Computed values

Task: estimate the rev-vdW-DF2 result for SnS₂ (tin disulfide) (#137).
Answer: cell volume V 155.6 Å³, number of atoms in the cell 6 and volume per atom 25.94 Å³

Q: What does DFT-PBEsol give for NiPb₃P₄ (#121)?
A: The unit cell volume (Z = 2) is 397.8 Å³.

Task: estimate the DFT (r2SCAN) result for Ag₂CdSnSe₂Te₂ (#39).
Answer: volume of the conventional unit cell (32 atoms) 994.1 Å³

Q: What does DFT (LDA) give for TiWO₅ (#107)?
A: The cell volume (Z = 2) is 238.7 Å³ and the volume per atom is 17.05 Å³.

Task: estimate the r2SCAN+U+rVV10 result for CuCrO₄ (copper(II) chromate) (#2).
Answer: unit cell volume (Z = 4) 294.0 Å³ and volume per atom 12.25 Å³

Q: What does DFT-PBE give for Cs₂Au₂I₅Cl (#107)?
A: The conventional cell volume is 863.5 Å³ and the number of formula units Z is 2.

Q: What does DFT (r2SCAN) give for RaTi₂O₅ (#5)?
A: The unit-cell volume (Z = 6) is 630.7 Å³ and the volume per atom is 13.14 Å³.

Task: estimate the PET-MAD-S 1.6 (machine-learned potential) result for Tl₂CdSnTe₄ (#121).
Answer: conventional cell volume 542.3 Å³, number of formula units Z 2 and volume per atom 33.89 Å³

Task: estimate the DFT (r2SCAN) result for LaRu2Al2B (P4/mmm).
Answer: unit cell volume (6 atoms) 100.9 Å³ and volume per atom 16.81 Å³

Q: What does rev-vdW-DF2 give for NdB4 (P4/mbm)?
A: The cell volume V (Z = 4) is 214.0 Å³.

Q: What does r2SCAN+rVV10 give for La₆As₃Te₂Se (#12)?
A: The unit cell volume (24 atoms) is 734.9 Å³.

Task: estimate the MACE-MPA-0 (machine-learned potential) result for ZnSnO₃ (zinc metastannate) (#12).
Answer: volume of the conventional unit cell (20 atoms) 255.1 Å³

Q: What does RPBE give for hexagonal close-packed sodium?
A: The volume of the unit cell (2 atoms) is 78.80 Å³.

Q: What does r2SCAN+rVV10 give for LiVRhGa (#216)?
A: The unit-cell volume is 206.1 Å³ and the number of atoms in the cell is 16.

Task: estimate the PET-OMat-S (machine-learned potential) result for Ti₃FeSi₄ (#146).
Answer: unit-cell volume (hexagonal axes, Z = 3) 340.8 Å³

Q: What does DFT (r2SCAN) give for BAlN2 (P3m1)?
A: The unit cell volume (4 atoms) is 32.87 Å³.

Q: What does DFT (r2SCAN) give for ScNb₃N₆ (#12)?
A: The volume of the unit cell is 544.4 Å³, the number of formula units Z is 4 and the volume per atom is 13.61 Å³.

Q: What does r2SCAN+D4 give for jeppeite (potassium hexatitanate) (#12)?
A: The volume of the conventional unit cell is 529.2 Å³, the number of atoms in the cell is 42 and the volume per atom is 12.60 Å³.

Task: estimate the TM result for NbAsSe (#71).
Answer: unit-cell volume 222.4 Å³ and number of atoms in the cell 12

Q: What does MACE-MPA-0 (machine-learned potential) give for InCuO (Aem2)?
A: The cell volume V (24 atoms) is 416.5 Å³.

Q: What does DFT (LDA) give for Sr₂GaAuN (#123)?
A: The conventional cell volume is 105.6 Å³ and the number of atoms in the cell is 5.

Q: What does DFT (r2SCAN) give for Y₄PtAg (#216)?
A: The unit-cell volume is 2500 Å³, the number of formula units Z is 16 and the volume per atom is 26.04 Å³.

Task: estimate the DFT-PBEsol result for Al (Fm-3m).
Answer: cell volume V (4 atoms) 64.95 Å³

Q: What does DFT (r2SCAN) give for Mg₂Y₂LuIn (#164)?
A: The volume of the conventional unit cell (Z = 1) is 157.9 Å³ and the volume per atom is 26.32 Å³.